Computed values

At the rVV10 level, B2 LuIr (Pm-3m) shows a spin moment of Ir of 0.00 μB.